Simulation summary

CuRh2Y3 in P-3m1 was studied in r2SCAN meta-GGA, where its total magnetic moment per formula unit equals 0.00 μ_B.
Within r2SCAN+rVV10, MoGa2Se6 in P21/c is found to have a total spin moment of 0.00 μB per formula unit.